DFT results

Y4RuTe3 (yttrium ruthenium telluride) [Cmmm, No. 65]
functional: r²SCAN+rVV10
density of states at the Fermi level: 0.62 per eV per atom

La8NiRh2C [P2/m]
functional: r2SCAN
spectral width of the hyperbolic regime: 0.00 eV
mean interband ε″ (800–2500 nm): 35

YPt3Ge (yttrium platinum germanide) [P4mm, No. 99]
functional: r²SCAN+rVV10
net magnetic moment μ: 0.0 Bohr magnetons per atom

Pu2Br2Cl3 [C2/m]
functional: r²SCAN+rVV10
electron mass parallel to the b-axis: 10 m_e
electron effective mass at 7° from the normal to the ab plane: 31 m_e

PbCdSe2 [R-3m], +2% uniaxial strain along [0001], other dimensions held
functional: PET-MAD-S 1.6 (machine-learned potential)
strain-induced change in total energy: 2.734 meV/atom
σ_uniaxial (tensile > 0): 1.662 GPa

Sc3TiCu2 [P4mm]
functional: r2SCAN
spectral width of the hyperbolic regime: 0.00 eV
mean interband ε″ (800–2500 nm): 36

Cu2CdGeTe2S2 [C2, No. 5], Ni_Cu center, at the chemical potential limit most favorable to the defect
functional: r²SCAN with HSE06 band edges
formation energy (charge +1, Fermi level at VBM): 0.12 eV
formation energy (charge 0, Fermi level at VBM): 0.67 eV
formation energy (charge -1, Fermi level at VBM): 1.79 eV

CsH(100)/BaTiF6(11-20) heterojunction
functional: r²SCAN+rVV10 with HSE06 band edges
VBO (film − the substrate): 5.80 eV
CBO (film − the substrate): 2.39 eV

InGaS3 (indium gallium sulfide) [Cmc21, No. 36], T = 600 K
functional: r²SCAN+rVV10
phonon frequency below which 50% of the heat is carried: 33 cm⁻¹
phonon frequency below which 90% of the heat is carried: 103 cm⁻¹

Ni-Pd-Cu compound Ni2Pd3Cu [P4mm, No. 99], double counting: following, bands: pbesol, kelvin: 600
functional: PBEsol+DMFT at 600 K
share of the density of states projected onto magnetic ions at the poorer gap edge in dynamical mean-field theory (0 if there is no gap or a wide band sets it): 0.00 %

orthorhombic La2Ti2O7 [Cmc21, No. 36]
functional: HSE06
calculated minimum direct band gap: 4.55 eV
measured: La2Ti2O7 (monoclinic perovskite, P21): band gap = 3.8 eV

Pt4Cu3Ge (platinum copper germanide) [I4/mmm, No. 139]
functional: r2SCAN
mean interband ε″ (800–2500 nm): 21

Na5NbO5 (sodium niobium oxide) [C2/c, No. 15]
functional: r2SCAN
formation energy relative to the convex hull: 0.0 meV/atom
atomisation energy per atom: 4.51 eV/atom
crystallographic density D_x: 3.13 g/cm3

Bi2Ge3Se6 [R3m]
functional: r²SCAN+SOC
remark: The undoped crystal's own electrons and holes change the coefficient by 10 μV/K or more up to 10²⁰ per cm³ at 300 K, up to 10²¹ at 600 K and up to 10²¹ at 900 K, and the second set's often at heavier doping and lower temperature too. Those values, of which some even have their sign reversed, hang on the overlap, and on giving electrons and holes the same relaxation time. r2SCAN can close a real gap. HSE06 gives these bands no gap
a-axis electrical conductivity per relaxation time σ/τ of the undoped material at 300 K: 42 ×10¹⁸ per Ω m s
a-axis electrical conductivity per relaxation time σ/τ of the undoped material at 600 K: 42 ×10¹⁸ per Ω m s
a-axis electrical conductivity per relaxation time σ/τ of the undoped material at 900 K: 42 ×10¹⁸ per Ω m s

KNa2 [P63/mmc]
functional: r2SCAN
absorptive part of the interband relative permittivity at 3 eV: 0.18
absorptive part of the interband relative permittivity at 5 eV: 0.06

Sr2Hf3O8 (strontium hafnium oxide) [C2/m, No. 12], Hf_Sr center, at the chemical potential limit most favorable to the defect
functional: r²SCAN with HSE06 band edges
remark: further charges may be stable
formation energy (charge +2, Fermi level at VBM): -7.49 eV
formation energy (charge +1, Fermi level at VBM): -2.62 eV
formation energy (charge 0, Fermi level at VBM): 2.85 eV
formation energy (charge -1, Fermi level at VBM): 8.15 eV
formation energy (charge -2, Fermi level at VBM): 13.76 eV
formation energy (charge -3, Fermi level at VBM): 19.63 eV

TbMo6S8 [R-3]
functional: r2SCAN
elastic stiffness C15: 3.9 GPa

Zr4N3 (zirconium nitride) [C2/m, No. 12]
functional: r2SCAN
crystallographic density D_x: 6.97 g/cm3
formation energy with respect to competing phases: 1 meV/atom
atomisation energy per atom: 7.01 eV/atom
DOS at the Fermi level: 0.36 per eV per atom

ordered Hg0.25Mg0.75Se0.75Te0.25 [P3m1, No. 156], biaxially strained by +2.4% in the (11-20) plane, cell otherwise fixed
functional: HSE06
remark: without LO-TO splitting
top zone-centre optical mode: 280 cm⁻¹

ZrCdGa2 [P4/mmm], at 1.5 GPa
functional: HSE06
calculated energy band gap: 0.0 eV

Al(100) on top of NdSb(100)
functional: r²SCAN+rVV10
work of separation (WoS): 1.10 J m⁻²
shortest film–substrate distance: 2.83 Å
work function difference (film minus the substrate): 0.365 eV

Na3Sc2NpSe6 (sodium scandium neptunium selenide) [C2/m, No. 12]
functional: HSE06
calculated energy band gap: 1.8 eV

ordered MgHfSb0.5As0.5 [Cmcm, No. 63], biaxially strained by +1% in the (001) plane, cell otherwise fixed
functional: r2SCAN
average nearest-neighbour interatomic distance: 2.852 Å
shortest Mg–neighbor distance in the first coordination shell: 2.828 Å
d_max from Mg to its first coordination shell: 3.278 Å

Sr2AlIrO6 (strontium aluminum iridium oxide) [Fm-3m, No. 225]
functional: r2SCAN
remark: With all its spins parallel, the crystal lies 24 meV per spin above this order in r2SCAN, which is far more than in the model. So its spins don't follow the model, and none of these values can be relied on
average spin moment per Ir atom including induced moments: 1.68 μB